- Li$_2$Sb [#190], negative charge carriers (e⁻): r2SCAN + spin-orbit coupling (remark: The undoped crystal's own electrons and holes change the coefficient by 10 μV/K or more up to 10²¹ per cm³ at 300 K, up to 10²⁰ at 600 K and up to 10²⁰ at 900 K, and the second set's often at heavier doping and lower temperature too. Those values, of which some even have their sign reversed, hang on the overlap, and on giving electrons and holes the same relaxation time. r2SCAN can close a real gap. HSE06 gives these bands no gap) Seebeck coefficient at 600 K and a carrier concentration of 1e+18 cm⁻³ 0 μV/K, Seebeck coefficient at 600 K and a carrier concentration of 1e+19 cm⁻³ 0 μV/K, Seebeck coefficient at 600 K and a carrier concentration of 1e+20 cm⁻³ -1 μV/K, Seebeck coefficient at 600 K and a carrier concentration of 1e+21 cm⁻³ -27 μV/K
- CsPO$_2$F$_2$ [#62], holes in the valence band: r2SCAN + spin-orbit coupling (remark: The holes are so heavy that they may hop rather than move in bands, which the calculation assumes) Seebeck coefficient at 600 K and a carrier concentration of 1e+18 cm⁻³ 828 μV/K, Seebeck coefficient at 600 K and a carrier concentration of 1e+19 cm⁻³ 630 μV/K, Seebeck coefficient at 600 K and a carrier concentration of 1e+20 cm⁻³ 431 μV/K, Seebeck coefficient at 600 K and a carrier concentration of 1e+21 cm⁻³ 230 μV/K